Calculations on NiSi(BO3)2 (R-3) with r²SCAN+U yield a hull distance of 47 meV atom⁻¹ and a density of 4.20 g/cm^3. With r²SCAN+rVV10 shifted to the HSE06 gap, we obtain for Cs2Y2UTe6 (C2/m) a refractive index along c* at a wavelength of 589 nm of 2.41, a refractive index for 589 nm light polarised at an angle of 40° to the a-axis of 2.77 and a n(589 nm) at 40° from the b axis of 2.81. Calculations on Zr2Pt9Bi (P4/mmm) with r²SCAN yield a ρλ figure of merit along the worst transport axis of 72.6 ×10⁻¹⁶ Ω m². With r²SCAN+rVV10+SOC, we obtain for ordered Cu2ZnSiSe3.5S0.5 (Pm) (remark: doubtful: it includes the strain energy of another functional's geometry) a ΔE_mix vs. Pmn21 Cu2ZnSiS4 and Pmn21 Cu2ZnSiSe4 of 0.506 meV atom⁻¹. Calculations on the C_i–Ge_C complex in cubic diamond (carbon) with HSE06 (remark: Ge_C–C_i(-2) may not be converged) yield a (1−/2−) level relative to the valence band maximum of 5.20 eV and a (1−/2−) level's depth below the conduction band minimum of 0.11 eV. With HSE06 with spin–orbit coupling, we obtain for free holes in ordered AgInTe1.5Se0.5 (C2) a Seebeck coefficient (1e+18 cm⁻³ doping, 300 K) of 419 μV/K, a Seebeck coefficient (1e+19 cm⁻³ doping, 300 K) of 241 μV/K, a Seebeck coefficient (1e+20 cm⁻³ doping, 300 K) of 106 μV/K and a Seebeck coefficient (1e+21 cm⁻³ doping, 300 K) of 32 μV/K. With r²SCAN+D3(BJ), we obtain for Hf2ZrS6 (P-31m) an average volume per atom of 22.4 Å³ per atom. Calculations on CaZnSi3O8 (P-1) with HSE06 yield an electronic dielectric constant of 2.55, a RI of 1.60, a birefringence magnitude of 0.025, a sub-gap reflectivity R of 0.053 and a high-frequency polarizability α∞ of 13.7 Å³ per formula unit. With r²SCAN+rVV10, we obtain for the (001) surface of C12H12CdI2N6 (P-1) (ending in I over Cd, from the bulk band edges) a surface electron affinity of 5.09 eV. Calculations on a (10-10)-oriented slab of CoPt (about 9 Å thick, with Pd for the outermost Pt) with PBEsol yield a magnetic moment per atom of 1.07 μ_B/atom. Calculations on Cs2TaSeBr5 (I4mm) with r²SCAN+rVV10 yield a hull distance of 0.0 meV atom⁻¹, a cohesive energy of the solid of 3.76 eV/atom, a density of 5.06 g/cm^3 and a ΔHf (incl. SOC) of -1.531 eV/atom. With r²SCAN+rVV10, we obtain for Cs2Rb3InI6 (C2/m) a hull distance of 36 meV atom⁻¹, a cohesive energy of the solid of 2.79 eV/atom, a density of 3.88 g/cm^3 and a ΔHf (incl. SOC) of -1.493 eV/atom.